Computed values

Task: estimate the RPBE result for CeIn3 (Pm-3m) (remark: in its own antiferromagnetic order).
Answer: magnetic moment 0.00 μB per formula unit

Q: What does r²SCAN+rVV10 give for Ho3AsS6 (R3) (remark: 4f moments left out)?
A: The net moment per formula unit is 0.00 μB.